First-principles data

La2MgIr4Sn3 [P-4m2] by r2SCAN → E_f -0.66 eV/atom
cubic SiB₆ by rev-vdW-DF2 → E_f 0.45 eV/atom [lab value: SiB6 (phase not stated): formation enthalpy = -122 kJ/mol, or -0.181 eV/atom]
CsYCoSe3 [Cmcm] by r²SCAN+rVV10 → E_f -1.47 eV/atom
rutile-type RuO₂ by LDA → E_f -1.47 eV/atom [lab value: formation enthalpy = -72.8 kcal/mol (298 K)]
AlFeMn₂ [Fm3̄m] by PBEsol (remark: not the ground state) → E_f -0.04 eV/atom
CoLa₃Te [P6₃/m] by r²SCAN+rVV10 → E_f -0.72 eV/atom
Ag3SeF2 [P21/c] by r²SCAN+rVV10 → E_f -0.80 eV/atom
ZnSr₂As₂ [Cmc2₁] by r²SCAN+rVV10 → E_f -1.15 eV/atom
CaGa2Al2 [P4/nmm] by rVV10 (remark: doubtful: it includes the strain energy of another functional's geometry) → E_f -0.29 eV/atom
In5GaAl2N4Sb4 [Pm] by LDA (remark: doubtful: it includes the strain energy of another functional's geometry) → E_f -0.06 eV/atom
perovskite KMgF3 [Pm-3m] by HSE06+D3 → E_f -3.51 eV/atom
ZrYBa₂O₆ [Fm3̄m] by r2SCAN → E_f -3.27 eV/atom